Computed values

Task: estimate the r2SCAN+rVV10 result for CdTiB2O6 (space group R-3c, no. 167).
Answer: total spin moment 0.00 μB/formula unit

Task: estimate the optB88-vdW result for chromium aluminum carbide MAX phase (remark: in its own antiferromagnetic order).
Answer: net moment per formula unit 0.00 μB

Q: What does r2SCAN+rVV10 give for Lu2YbTe4 (space group Cmmm, no. 65) (remark: the magnetic order is undecided)?
A: The total spin moment is 0.27 μB/formula unit.

Q: What does r²SCAN give for Ti2Ge3O10 (space group P-421m, no. 113)?
A: The total spin moment is 0.00 μB per formula unit.

Q: What does PBEsol give for GaAu2Mn (space group Fm-3m, no. 225) (remark: another spin order may be lower)?
A: The total spin moment per formula unit is 3.88 μB.

Q: What does PBEsol give for CuAg2Co (space group P4/mmm, no. 123) (remark: another spin order may be lower)?
A: The magnetic moment per formula unit is 1.70 μB.

Task: estimate the r²SCAN result for CdMgK2F6 (space group P4/mmm, no. 123).
Answer: net moment 0.00 μB/formula unit

Task: estimate the LDA result for MnTe (space group F-43m) (remark: other calculations of this phase find no net moment).
Answer: total magnetic moment per formula unit 4.50 μB